r2SCAN predicts that TaCrReB$_{6}$ (space group P3m1, No. 156) (no spin) has a bulk modulus of 312 GPa.
r2SCAN gives ZrNbSi (space group P3m1, No. 156) a bulk modulus of 123 GPa.
PBEsol predicts that TiHfC$_{2}$ (space group I4$_{1}$/amd, No. 141) has a bulk modulus of 253 GPa.
PET-OMAD-S (machine-learned potential) gives cubic double perovskite Cs$_{2}$AgInBr$_{6}$ a bulk modulus of 27 GPa.
PBE+D3 predicts that B$_{2}$NP (space group Amm2, No. 38) has a bulk modulus of 158 GPa.
r2SCAN predicts that Gd$_{2}$MgSiO$_{6}$ (space group P2$_{1}$/c, No. 14) has a bulk modulus of 183 GPa.
MACE-MPA-0 (machine-learned potential) predicts that WV$_{2}$ (space group Fd$\bar{3}$m, No. 227) has a bulk modulus of 219 GPa.
PBEsol gives Y4Se3S (space group Pm-3m) a bulk modulus of 92 GPa.